Computed values

crystal; symmetry; system; method; Sommerfeld coefficient γ [mJ/(mol K²)]
Fe2GaB2; #10; -; PBEsol+DMFT; 28.505
Mg3TiRh4; #123; [001] axis strained uniaxially by +2.4%; PBEsol+DMFT; 7.808
Ti6Al2O; -; (0001) film, about 9 Å thick (on the ordered crystal's own axes), with Hf for the outermost Ti; PBEsol+DMFT; 21.258
CrCo; #51; (001) surface, film thickness 8.6 Å; PBEsol+DMFT; 9.424
IrRhZnSi; #216; -; PBEsol+DMFT; 4.376
Ti2S; #194; -; PBEsol+DMFT; 5.391
TiTaN; #129; -; PBEsol+DMFT; 2.589
LaRu2Sb2; #139; (101) surface, film thickness 4.1 Å; PBEsol+DMFT; 19.070